orthorhombic RhTe5 (rhodium telluride) (Cmmm) / r2SCAN+rVV10 / dNN(Rh–Te) 2.66 angstrom / smallest tellurium–tellurium separation d_min 2.98 angstrom
orthorhombic intermetallic Mg5Rh6Sn (Cmmm) / r2SCAN meta-GGA / dNN(Mg–Rh) 2.66 angstrom / dNN(Rh–Sn) 2.68 angstrom